Calculated properties

alpha-gallium germanium telluride by PBEsol => unit cell volume (hexagonal axes) 497.7 Å³, number of atoms in the cell 18, volume per atom 27.65 Å³
Pm2O3 (P-3m1) by r²SCAN => cell volume 75.30 Å³, number of atoms in the cell 5
BaAu (Pm-3m) by r²SCAN => volume of the unit cell (2 atoms) 63.15 Å³, volume per atom 31.58 Å³
Ni3ZnC (Pm-3m) by HSE06 => unit cell volume 51.91 Å³, number of formula units Z 1
ReWMo2Se8 (Imm2) by GFN1-xTB (tight binding) (remark: doubtful: it relaxed to a cell whose proportions differ from the given one's by over 8%) => unit cell volume 464.2 Å³, number of formula units Z 2, volume per atom 19.34 Å³
LaNb₃Ga₂B₄ (C2/c) by r²SCAN => unit-cell volume (80 atoms) 1186 Å³
elemental lead (Im-3m) by LDA => unit-cell volume 57.82 Å³, number of atoms in the cell 2
Rb₂NiPdF₆ (R-3m) by r2SCAN+U => volume of the conventional unit cell (hexagonal axes) 934.8 Å³, number of atoms in the cell 60
Be12SiB6 (P3m1) by PBEsol => unit-cell volume 149.2 Å³, number of formula units Z 1
In₃BP₄ (Imm2) by GFN1-xTB (tight binding) => unit cell volume 380.2 Å³, number of atoms in the cell 16, volume per atom 23.76 Å³
Al (Fm-3m) by SevenNet-l3i5 (machine-learned potential) => volume of the conventional unit cell (4 atoms) 65.87 Å³
K₂Hg₃Se₄ (Pbcn) by r2SCAN+rVV10 => unit-cell volume 1043 Å³, number of atoms in the cell 36